Calculations on FeSi-type RuSi (space group P213) with DFT-r2SCAN yield a unit cell volume of 104.4 Å³ and a number of atoms in the cell of 8.
Calculations on hexagonal close-packed metallic rhodium with DFT-PBE yield a cell volume (2 atoms) of 28.18 Å³.
Calculations on Sr2ZrTiO6 (space group P4mm, no. 99) with DFT-PBEsol yield a cell volume of 130.2 Å³ and a number of atoms in the cell of 10.
Calculations on Ba3Pb5O8 (space group I4mm) with HSE06+D3 yield a volume of the unit cell of 639.6 Å³ and a number of formula units Z of 2.